DFT results

Formula & Symmetry & Method & Result \\
\hline
Co$_{2}$GeS$_{4}$ & Fd-3m & r2SCAN & Co 3d electron count per atom (filled states) 7.7; E$_{F}$-referenced center of mass of the occupied Co 3d partial DOS -2.05 eV; Ge 4s electron count per atom (filled states) 1.4; E$_{F}$-referenced center of mass of the occupied Ge 4s partial DOS -9.99 eV; Ge 4p electron count per atom (filled states) 2.2; S 3p electron count per atom (filled states) 4.5 \\
Rb$_{2}$KTlF$_{6}$ & C2/m & r2SCAN & Rb 4p electron count per atom (filled states) 6.0; band center ε_4p − E$_{VBM}$ of occupied Rb states -7.19 eV; K 3p electron count per atom (filled states) 6.0; band center ε_3p − E$_{VBM}$ of occupied K states -9.35 eV; Tl 6s electron count per atom (filled states) 0.6; band center ε_6s − E$_{VBM}$ of occupied Tl states -4.11 eV \\
Cu$_{4}$ZnGe & Cmcm & r2SCAN & Ge 4p electron count per atom (filled states) 3.4; E$_{F}$-referenced center of mass of the occupied Ge 4p partial DOS -4.12 eV \\
MgSn$_{2}$ & R-3m & r2SCAN & Sn 5s electron count per atom (filled states) 1.6; E$_{F}$-referenced center of mass of the occupied Sn 5s partial DOS -7.37 eV; Sn 5p electron count per atom (filled states) 3.0; E$_{F}$-referenced center of mass of the occupied Sn 5p partial DOS -2.99 eV \\
Sr$_{2}$YCu$_{3}$O$_{6}$ & P4/mmm & r2SCAN+U & Y 4d electron count per atom (filled states) 1.2; band center ε_4d − E$_{VBM}$ of occupied Y states -3.60 eV; Cu 3d electron count per atom (filled states) 9.3; band center ε_3d − E$_{VBM}$ of occupied Cu states -3.27 eV; O 2p electron count per atom (filled states) 5.2; band center ε_2p − E$_{VBM}$ of occupied O states -2.77 eV \\
CeCoGe & P4/nmm & r2SCAN & Ce 5d electron count per atom (filled states) 2.5; E$_{F}$-referenced center of mass of the occupied Ce 5d partial DOS -2.11 eV; Ce 4f electron count per atom (filled states) 1.1; E$_{F}$-referenced center of mass of the occupied Ce 4f partial DOS -0.47 eV; Co 3d electron count per atom (filled states) 7.8; E$_{F}$-referenced center of mass of the occupied Co 3d partial DOS -1.90 eV \\
Ni$_{7}$Al$_{3}$ & C2/m & r2SCAN & Ni 3d electron count per atom (filled states) 8.9; E$_{F}$-referenced center of mass of the occupied Ni 3d partial DOS -1.96 eV; Al 3p electron count per atom (filled states) 2.4; E$_{F}$-referenced center of mass of the occupied Al 3p partial DOS -4.30 eV \\
GdRuGa$_{3}$ & Pm-3m & r2SCAN & Gd 5d electron count per atom (filled states) 2.4; E$_{F}$-referenced center of mass of the occupied Gd 5d partial DOS -2.67 eV; Gd 4f electron count per atom (filled states) 7.1; E$_{F}$-referenced center of mass of the occupied Gd 4f partial DOS -4.89 eV; Ru 4d electron count per atom (filled states) 7.4; E$_{F}$-referenced center of mass of the occupied Ru 4d partial DOS -2.03 eV \\
Cs2CdF5 & P4/mmm & r2SCAN & Cs 5p electron count per atom (filled states) 6.0; E$_{F}$-referenced center of mass of the occupied Cs 5p partial DOS -5.38 eV; Cd 4d electron count per atom (filled states) 9.7; E$_{F}$-referenced center of mass of the occupied Cd 4d partial DOS -6.12 eV; F 2p electron count per atom (filled states) 5.7; E$_{F}$-referenced center of mass of the occupied F 2p partial DOS -1.87 eV \\
Tl$_{3}$UPu$_{3}$Te$_{8}$ & R-3m & r2SCAN+rVV10 & Tl 6s electron count per atom (filled states) 1.9; E$_{F}$-referenced center of mass of the occupied Tl 6s partial DOS -4.95 eV; Tl 6p electron count per atom (filled states) 1.0; U 6d electron count per atom (filled states) 2.4; U 5f electron count per atom (filled states) 2.9; E$_{F}$-referenced center of mass of the occupied U 5f partial DOS -0.82 eV \\
ordered Y$_{2}$Sn$_{0.5}$Ge$_{0.5}$Te & I-4m2 & r2SCAN+rVV10 & Y 4d electron count per atom (filled states) 2.0; E$_{F}$-referenced center of mass of the occupied Y 4d partial DOS -2.42 eV; Sn 5s electron count per atom (filled states) 1.4; E$_{F}$-referenced center of mass of the occupied Sn 5s partial DOS -7.04 eV; Sn 5p electron count per atom (filled states) 3.3; E$_{F}$-referenced center of mass of the occupied Sn 5p partial DOS -1.35 eV \\
Tl$_{2}$NpTa$_{3}$O$_{12}$ & R-3m & r2SCAN & Np 5f electron count per atom (filled states) 3.5; band center ε_5f − E$_{VBM}$ of occupied Np states -2.48 eV; Ta 5d electron count per atom (filled states) 2.3; band center ε_5d − E$_{VBM}$ of occupied Ta states -3.68 eV; O 2p electron count per atom (filled states) 4.7; band center ε_2p − E$_{VBM}$ of occupied O states -2.36 eV \\
Ba$_{2}$Zn$_{4}$InGe$_{3}$ & P-4m2 & r2SCAN & Ba 5p electron count per atom (filled states) 6.0; E$_{F}$-referenced center of mass of the occupied Ba 5p partial DOS -13.53 eV; Zn 3d electron count per atom (filled states) 10; E$_{F}$-referenced center of mass of the occupied Zn 3d partial DOS -7.48 eV; In 5s electron count per atom (filled states) 1.5; E$_{F}$-referenced center of mass of the occupied In 5s partial DOS -5.31 eV \\
YIr$_{2}$Si$_{4}$ & Pnma & r2SCAN & Y 4d electron count per atom (filled states) 2.5; E$_{F}$-referenced center of mass of the occupied Y 4d partial DOS -3.71 eV; Ir 5d electron count per atom (filled states) 8.1; E$_{F}$-referenced center of mass of the occupied Ir 5d partial DOS -4.02 eV; Si 3p electron count per atom (filled states) 2.7; E$_{F}$-referenced center of mass of the occupied Si 3p partial DOS -4.46 eV \\
C$_{4}$H$_{2}$CoN$_{2}$O$_{5}$S & P2$_{1}$ & r2SCAN+rVV10 & N 2p electron count per atom (filled states) 3.4; band center ε_2p − E$_{VBM}$ of occupied N states -5.55 eV; H 1s electron count per atom (filled states) 0.4; band center ε_1s − E$_{VBM}$ of occupied H states -8.60 eV; S 3p electron count per atom (filled states) 2.9; band center ε_3p − E$_{VBM}$ of occupied S states -4.88 eV \\
HfTe$_{5}$ & Cmcm & r2SCAN+rVV10 & Hf 5d electron count per atom (filled states) 3.0; Te 5s electron count per atom (filled states) 1.9; E$_{F}$-referenced center of mass of the occupied Te 5s partial DOS -11.78 eV; Te 5p electron count per atom (filled states) 4.1; E$_{F}$-referenced center of mass of the occupied Te 5p partial DOS -3.45 eV \\
GdAlO$_{3}$ & R-3c & r2SCAN & O 2p electron count per atom (filled states) 5.0; band center ε_2p − E$_{VBM}$ of occupied O states -2.25 eV \\
C$_{8}$H$_{24}$AlGe$_{2}$P & P-1 & r2SCAN+rVV10 & Al 3p electron count per atom (filled states) 1.5; Ge 4s electron count per atom (filled states) 1.1; band center ε_4s − E$_{VBM}$ of occupied Ge states -8.66 eV; Ge 4p electron count per atom (filled states) 2.1; C 2p electron count per atom (filled states) 3.6; band center ε_2p − E$_{VBM}$ of occupied C states -3.92 eV \\
LaYGa$_{2}$ & Amm2 & r2SCAN & Ga 4s electron count per atom (filled states) 1.1; E$_{F}$-referenced center of mass of the occupied Ga 4s partial DOS -5.99 eV; Ga 4p electron count per atom (filled states) 2.4; E$_{F}$-referenced center of mass of the occupied Ga 4p partial DOS -1.69 eV \\
Zr3Te & P42/n & r2SCAN & Zr 4d electron count per atom (filled states) 3.2; E$_{F}$-referenced center of mass of the occupied Zr 4d partial DOS -1.60 eV; Te 5s electron count per atom (filled states) 1.5; E$_{F}$-referenced center of mass of the occupied Te 5s partial DOS -13.26 eV; Te 5p electron count per atom (filled states) 4.1; E$_{F}$-referenced center of mass of the occupied Te 5p partial DOS -5.24 eV \\
Pd$_{4}$Cu$_{3}$Ge$_{2}$ & C2/m & r2SCAN & Pd 4d electron count per atom (filled states) 9.4; E$_{F}$-referenced center of mass of the occupied Pd 4d partial DOS -3.55 eV; Cu 3d electron count per atom (filled states) 9.8; E$_{F}$-referenced center of mass of the occupied Cu 3d partial DOS -2.81 eV; Ge 4s electron count per atom (filled states) 1.5; E$_{F}$-referenced center of mass of the occupied Ge 4s partial DOS -9.44 eV \\
YAuSe2 & Ima2 & r2SCAN & Y 4d electron count per atom (filled states) 1.8; Au 5d electron count per atom (filled states) 9.5; band center ε_5d − E$_{VBM}$ of occupied Au states -3.62 eV; Se 4p electron count per atom (filled states) 4.7; band center ε_4p − E$_{VBM}$ of occupied Se states -2.60 eV \\
C$_{16}$H$_{9}$CrMnO$_{7}$ & P-1 & r2SCAN+rVV10 & Cr 3d electron count per atom (filled states) 5.2; band center ε_3d − E$_{VBM}$ of occupied Cr states -1.38 eV; Mn 3d electron count per atom (filled states) 6.0; band center ε_3d − E$_{VBM}$ of occupied Mn states -2.27 eV; H 1s electron count per atom (filled states) 0.7; band center ε_1s − E$_{VBM}$ of occupied H states -6.65 eV \\
Eu3Pd2 & R-3 & r2SCAN & Eu 5d electron count per atom (filled states) 1.4; E$_{F}$-referenced center of mass of the occupied Eu 5d partial DOS -1.91 eV; Eu 4f electron count per atom (filled states) 6.8; E$_{F}$-referenced center of mass of the occupied Eu 4f partial DOS -0.36 eV; Pd 4d electron count per atom (filled states) 9.3; E$_{F}$-referenced center of mass of the occupied Pd 4d partial DOS -3.01 eV \\